r2SCAN+D4 run on Hg₂MoO₄·H₂O (P1̄, No. 2) finished: magnetic moment = 0.00 μB/formula unit
SCAN+rVV10 run on Mn₅BeTe₆ (Cm, No. 8) (remark: not the ground state) finished: magnetic moment = 25.00 μB/formula unit
r2SCAN+rVV10 run on Ta₅Si₂Sb (I4/mcm, No. 140) finished: magnetic moment = 0.00 μB/formula unit
DFT-r2SCAN run on LaPdCu₄ (Cmmm, No. 65) finished: magnetic moment = 0.00 μB/formula unit